| Crystal | Space group | Functional | Result |
|---|---|---|---|
| In₂SSe₂ | R3̄m | LDA | conventional cell volume (hexagonal axes) 347.1 Å³; number of atoms in the cell 15 |
| Mg₂PdZn | P4/mmm | PBE | unit cell volume 67.80 Å³; number of atoms in the cell 4 |
| AgGaAl₂ | C2/c | r2SCAN | volume of the conventional unit cell (16 atoms) 265.6 Å³; volume per atom 16.60 Å³ |
| chalcopyrite CuBSe2 | I-42d | r2SCAN | unit cell volume 270.2 Å³; number of formula units Z 4 |
| Ba₄Ag | Pm3̄m | SG4 | conventional cell volume 277.5 Å³; number of atoms in the cell 5; volume per atom 55.51 Å³ |
| MgZnGeO₄ | Cmc2₁ | PBEsol | cell volume V 268.5 Å³; number of formula units Z 4; volume per atom 9.588 Å³ |
| MgAsTe2Br | R-3m | rev-vdW-DF2 | volume of the conventional unit cell (hexagonal axes) 836.4 Å³; number of atoms in the cell 30 |
| TiSi2 | Fm-3m | PBEsol | volume of the conventional unit cell 203.5 Å³; number of atoms in the cell 12 |